Crystal  Space group  Theory  Result
monoclinic sodium europium titanium oxide NaEu3Ti4O12  Pm, monoclinic  DFT (r2SCAN)  shortest Ti–O distance 1.87 Å; shortest Na–O distance 2.37 Å; shortest Eu–O distance 2.43 Å
orthorhombic YCuGeSe3  Cmcm, orthorhombic  DFT (r2SCAN)  shortest Cu–Se distance 2.45 Å; shortest Ge–Se distance 2.83 Å; shortest Y–Se distance 2.86 Å
monoclinic cesium neptunium fluoride CsNpF5  C2/c, monoclinic  r²SCAN+U  shortest Np–F distance 2.11 Å; shortest Cs–F distance 2.95 Å
rhombohedral magnesium vanadium iodide MgVI6  R-3m, rhombohedral  r²SCAN+U+rVV10  shortest V–I distance 2.74 Å; shortest Mg–I distance 2.87 Å
CeVO4F  C2/m  DFT (r2SCAN)  shortest V–O distance 1.68 Å; shortest Ce–O distance 2.24 Å; shortest Ce–F distance 2.26 Å
orthorhombic Na2MgTeS4  Imma, orthorhombic  DFT (r2SCAN)  shortest Mg–S distance 2.65 Å; shortest Te–S distance 2.66 Å; shortest Na–S distance 2.83 Å
monoclinic C2H2F3KO4S  P21/c, monoclinic  r²SCAN+rVV10  shortest H–C distance 1.09 Å; shortest C–F distance 1.34 Å; shortest C–O distance 1.43 Å; shortest O–S distance 1.45 Å; shortest K–O distance 2.64 Å
tetragonal lithium zinc oxide Li6ZnO4  P42/nmc, tetragonal  DFT (r2SCAN)  shortest Li–O distance 1.89 Å; shortest Zn–O distance 1.98 Å
Pd2Cu3  P4/mmm  DFT (r2SCAN)  nearest-neighbour Cu–Cu distance 2.47 Å; shortest Pd–Cu distance 2.57 Å
monoclinic cesium cerium actinium sulfide Cs2CeAcS4  P2/m, monoclinic  r²SCAN+rVV10  shortest Ce–S distance 2.90 Å; shortest Ac–S distance 2.99 Å; shortest Cs–S distance 3.50 Å
triclinic SrH2BrF8  P-1, triclinic  DFT (r2SCAN)  shortest H–F distance 1.09 Å; shortest Br–F distance 1.84 Å; shortest Sr–F distance 2.45 Å
rhombohedral sodium yttrium gallium chloride Na2YGaCl6  R3, rhombohedral  r²SCAN+rVV10  shortest Y–Cl distance 2.63 Å; shortest Na–Cl distance 2.73 Å; shortest Ga–Cl distance 2.87 Å
Ta4Rh5Zn  P4/mmm  DFT (r2SCAN)  shortest Rh–Zn distance 2.61 Å; shortest Ta–Rh distance 2.72 Å
triclinic C10H10F6O  P-1, triclinic  r²SCAN+rVV10  shortest C–H distance 1.08 Å; shortest C–O distance 1.21 Å; nearest-neighbour C–C distance 1.32 Å; shortest C–F distance 1.35 Å
cubic holmium gold antimonide Ho3Au3Sb4  I-43d, cubic  DFT (r2SCAN)  shortest Au–Sb distance 2.77 Å; shortest Ho–Au distance 3.02 Å
tetragonal CuAg2Au5 intermetallic  I4/mmm, tetragonal  DFT (r2SCAN)  nearest-neighbour Au–Au distance 2.83 Å; shortest Cu–Au distance 2.83 Å; nearest-neighbour Ag–Ag distance 2.86 Å